DFT results

| formula | symmetry | system | theory | result |
|---|---|---|---|---|
| In₂BaTe₂S₂ | Cccm | at 600 K | r²SCAN+rVV10 | median group velocity of heat-carrying phonons along the direction of highest thermal conductivity 1.4 km s⁻¹; median phonon lifetime (heat-carrying modes, κ_max direction) 5.2 ps |
| RhMnBaO₆ | P312 | at 300 K | r2SCAN | median speed of heat-carrying phonons along the lowest-κ direction 1.9 km s⁻¹; median relaxation time of heat-carrying phonons along the lowest-κ direction 11 ps |
| K₂SnO₃ (potassium metastannate) | Pnma | at 300 K | r2SCAN | median speed of heat-carrying phonons along the lowest-κ direction 1.5 km s⁻¹; median relaxation time of heat-carrying phonons along the lowest-κ direction 1.8 ps |
| Ba₆TeSe₄ | Cmcm | at 300 K | r²SCAN+rVV10 | median group velocity of heat-carrying phonons along the direction of highest thermal conductivity 1.2 km s⁻¹; median phonon lifetime (heat-carrying modes, κ_max direction) 12 ps |
| SiS (silicon(II) sulfide) | Cmc2₁ | at 600 K | r²SCAN+rVV10 | median group velocity of heat-carrying phonons along the direction of highest thermal conductivity 3.8 km s⁻¹; median phonon lifetime (heat-carrying modes, κ_max direction) 2.6 ps |
| α-sodium vanadium trioxide | C2/c | at 300 K | r2SCAN | median velocity of the phonons responsible for heat conduction 2.7 km s⁻¹ |
| CsScGeS3 | P21/m | at 600 K | r²SCAN+rVV10 | median speed of heat-carrying phonons along the lowest-κ direction 1.6 km s⁻¹; median relaxation time of heat-carrying phonons along the lowest-κ direction 10 ps |
| BaP₂O₆ (barium metaphosphate) | P2₁/c | at 600 K | r2SCAN | median velocity of the phonons responsible for heat conduction 1.8 km s⁻¹ |
| KLuO2 | R-3m | at 600 K | r2SCAN | median speed of heat-carrying phonons along the lowest-κ direction 2.2 km s⁻¹; median relaxation time of heat-carrying phonons along the lowest-κ direction 6.9 ps |
| CrNdS₃ | Pnma | at 300 K | r2SCAN | median group velocity of heat-carrying phonons along the direction of highest thermal conductivity 2.0 km s⁻¹; median phonon lifetime (heat-carrying modes, κ_max direction) 7.0 ps |
| SnAu₂BaSeS₃ | P1 | at 300 K | r²SCAN+rVV10 | median group velocity of heat-carrying phonons along the direction of highest thermal conductivity 0.97 km s⁻¹; median phonon lifetime (heat-carrying modes, κ_max direction) 10 ps |
| TiAt₂ | P-3m1 | at 300 K | r²SCAN+rVV10 | median speed of heat-carrying phonons along the lowest-κ direction 0.58 km s⁻¹; median relaxation time of heat-carrying phonons along the lowest-κ direction 23 ps |